Task: estimate the hybrid DFT (HSE06) result for a substitutional Au impurity at the Ti site in a-TiO2 (averaged over sites) (remark: this method failed its lab check; a learned potential made the glass; only 2 of 6 sites gave a value).
Answer: effective correlation energy U (charge -1) 1.76 eV